Calculated properties

α-Ta₂C in P3̄m1, #164; PET-OMat-S (machine-learned potential); unit-cell volume 41.81 Å³; number of atoms in the cell 3
4H-GaSe; r2SCAN+rVV10; unit-cell volume 392.9 Å³; number of atoms in the cell 16
rocksalt LiH; r2SCAN+rVV10; unit-cell volume 63.92 Å³; number of formula units Z 4
Pt₂Zn in I4/mmm, #139; PBE; unit-cell volume (6 atoms) 89.58 Å³
Pd; PBEsol; unit-cell volume 58.39 Å³; number of atoms in the cell 4; volume per atom 14.60 Å³
AgNa2Cl3 in P-3m1; r2SCAN; unit-cell volume (6 atoms) 130.7 Å³
Ga₆P₅As in P3m1, #156; SevenNet-0 (machine-learned potential); unit-cell volume (Z = 1) 255.6 Å³; volume per atom 21.30 Å³
fluorite-type PtSn₂; LDA; unit-cell volume (12 atoms) 264.6 Å³
Ca₂ScNbO₆ in P4/mmm, #123; PET-OMAD-S (machine-learned potential); unit-cell volume (Z = 1) 127.4 Å³
MgZrAgIn in Pmmm; r2SCAN; unit-cell volume 82.24 Å³; number of formula units Z 1
ZnFeGeO4 in P4122; r2SCAN+U; unit-cell volume (Z = 4) 294.6 Å³
RuSn₄Te₂ in P3̄m1, #164; r2SCAN; unit-cell volume (7 atoms) 201.7 Å³
Ti4Co3IrSb4 in P-43m; PET-OMat-S (machine-learned potential); unit-cell volume 213.1 Å³; number of atoms in the cell 12
LaRhPtP₂ in P4/nmm, #129; r2SCAN; unit-cell volume 175.5 Å³; number of formula units Z 2
PbAl₂HfO₆ in I4̄2m, #121; MACE-MPA-0 (machine-learned potential); unit-cell volume 214.1 Å³; number of atoms in the cell 20; volume per atom 10.71 Å³
Mg4ZnSSeTe3 in Cm; WC; unit-cell volume 580.3 Å³; number of formula units Z 2
CaYbCo₄Ge₄ in Cmmm, #65; HSE06; unit-cell volume 316.0 Å³; number of formula units Z 2; volume per atom 15.80 Å³
rutile SnO2 in P42/mnm; MS2; unit-cell volume 72.75 Å³; number of atoms in the cell 6; volume per atom 12.12 Å³
SnHgSe₂ in R3m, #160; SevenNet-l3i5+D3(BJ) (machine-learned potential); unit-cell volume (hexagonal axes) 360.8 Å³; number of atoms in the cell 12; volume per atom 30.07 Å³
RuIn2 in Fm-3m; PBE; unit-cell volume 260.9 Å³; number of formula units Z 4
EuZn₂Ge₂ in I4/mmm, #139; PET-OMat-S (machine-learned potential); unit-cell volume (Z = 2) 201.9 Å³
Co₂ZrSe₂I₄ in P3̄m1, #164; r2SCAN+rVV10; unit-cell volume (Z = 1) 258.4 Å³
Mg₃Ga₂S₆ in R3, #146; r2SCAN; unit-cell volume (hexagonal axes) 762.3 Å³; number of formula units Z 3
La₂SbTe in R3̄m, #166; r2SCAN; unit-cell volume (hexagonal axes, 12 atoms) 418.0 Å³